Computed values

## AlGa4Fe (I4/mcm, #140)
MACE-MPA-0 (machine-learned potential) results
unit cell volume: 368.4 Å³
number of formula units Z: 4
volume per atom: 15.35 Å³

## SnMoS4 (P-6m2)
PBE+D3(BJ) results
volume of the unit cell: 116.8 Å³
number of formula units Z: 1
volume per atom: 19.47 Å³